Computed values

GaInZnO4 (P2/m)
functional: r2SCAN+rVV10
unit cell volume (14 atoms): 161.8 Å³
volume per atom: 11.56 Å³

HfGe (P21/m)
functional: PBEsol
unit cell volume: 71.10 Å³
number of formula units Z: 2

Ta2Cr3C2N3 (P3m1)
functional: PET-OMAD-S (machine-learned potential)
cell volume V: 91.88 Å³
number of formula units Z: 1

TiGeO4 (I-4m2)
functional: rigid-ion Morse (force field)
cell volume (12 atoms): 129.5 Å³

Rb2SCl4IBr (I4mm)
functional: HSE06
cell volume V: 573.6 Å³
number of atoms in the cell: 18
volume per atom: 31.87 Å³

VAg3Se4 (P-42m)
functional: PBEsol
unit cell volume: 188.0 Å³
number of formula units Z: 1

CdZnAlSbTe2 (Cm)
functional: r2SCAN
unit-cell volume: 370.8 Å³
number of formula units Z: 2

Cu2Gd (Imma)
functional: PBEsol
cell volume (Z = 4): 208.4 Å³